Computed values

| Compound | Space group | Theory | Result |
|---|---|---|---|
| Sc2Zr2SeS5 | Pm | SevenNet-0 (machine-learned potential) | cell volume V (10 atoms) 227.0 Å³ |
| ReMoO6 | P4/mmm | DFT-PBEsol | unit cell volume 107.8 Å³; number of atoms in the cell 8 |
| ScAlN2 | C2/m | DFT (LDA) | cell volume V 154.0 Å³; number of formula units Z 4 |
| WPt | Pmma | OFR2 | cell volume V (4 atoms) 60.36 Å³ |
| In3GaAs2Sb2 | R3m | DFT (LDA) | unit-cell volume (hexagonal axes, 24 atoms) 705.4 Å³ |
| Sn2S3Se | P3m1 | r2SCAN+D3(BJ) | unit cell volume 142.3 Å³; number of formula units Z 1; volume per atom 23.71 Å³ |
| Cr4NbW2O14 | P4_2nm | r2SCAN+U | cell volume 446.5 Å³; number of formula units Z 2 |
| CsKNa2S2 | P4mm | PET-OMAD-S+D3(BJ) (machine-learned potential) | unit-cell volume 155.6 Å³; number of formula units Z 1 |
| AuBr | P42/ncm | r2SCAN+rVV10 | conventional cell volume (Z = 4) 217.7 Å³ |
| Cu4In | I4/m | DFT-r2SCAN | conventional cell volume (Z = 2) 133.5 Å³ |
| LaAg2Al2 | I4/mmm | DFT (LDA) | cell volume 203.7 Å³; number of formula units Z 2 |
| Pd3Sn | Fm-3m | DFT-r2SCAN | conventional cell volume (Z = 4) 259.2 Å³ |